Ge4Se9 (Pca21) was studied in HSE06+D3, where its unit-cell volume (52 atoms) equals 1425 Å³.
trigonal FeC$_6$Sn$_2$N$_6$ (No. 147) was studied in rVV10, where its unit-cell volume equals 236.8 Å³ and its number of atoms in the cell equals 15.
NbPbC2 (P-3m1) was studied in DFT (PBEsol), where its unit-cell volume (Z = 2) equals 131.5 Å³.
Within DFT (PBEsol), tetragonal ordered Na$_{0.5}$Li$_{0.5}$H (No. 123) is found to have a unit-cell volume of 44.30 Å³ and a number of atoms in the cell of 4.
rhombohedral Nb$_3$WO$_6$ (No. 146) was studied in PET-MAD-S 1.6 (machine-learned potential), where its unit-cell volume (hexagonal axes, 30 atoms) equals 341.6 Å³.
tetragonal Ni$_2$CuSn (No. 139) was studied in r²SCAN+rVV10, where its unit-cell volume (8 atoms) equals 102.2 Å³.
Within r2SCAN meta-GGA, tetragonal ZnRu$_2$O$_6$ (No. 136) is found to have a unit-cell volume of 191.3 Å³, a number of formula units Z of 2 and a volume per atom of 10.63 Å³.
Within PET-OMAD-S+D3(BJ) (machine-learned potential), trigonal In$_4$GaAlN$_6$ (No. 156) is found to have a unit-cell volume (Z = 1) of 164.4 Å³.
Within WC, rock-salt strontium monoselenide (No. 225) is found to have a unit-cell volume of 239.9 Å³ and a number of formula units Z of 4.
trigonal Li$_3$Pd$_4$Sc$_3$Te$_{14}$ (No. 156) was studied in r²SCAN+rVV10, where its unit-cell volume equals 604.3 Å³, its number of formula units Z equals 1 and its volume per atom equals 25.18 Å³.
tetragonal Na$_2$MgHgSn$_2$ (No. 123) was studied in r²SCAN+rVV10, where its unit-cell volume equals 144.8 Å³, its number of formula units Z equals 1 and its volume per atom equals 24.14 Å³.
monoclinic Pb$_5$GeCl$_{12}$ (No. 12) was studied in r²SCAN+rVV10, where its unit-cell volume equals 1060 Å³ and its number of atoms in the cell equals 36.
Within r2SCAN meta-GGA, orthorhombic Cu$_2$Au$_3$Al (No. 65) is found to have a unit-cell volume of 358.1 Å³ and a number of atoms in the cell of 24.
trigonal Zr$_3$C (No. 164) was studied in r²SCAN+rVV10, where its unit-cell volume equals 75.48 Å³ and its number of formula units Z equals 1.
hexagonal ZrTiSi (No. 189) was studied in rev-vdW-DF2, where its unit-cell volume (Z = 3) equals 157.7 Å³.
Within r²SCAN+rVV10, α-sodium monouranate is found to have a unit-cell volume (14 atoms) of 189.6 Å³ and a volume per atom of 13.54 Å³.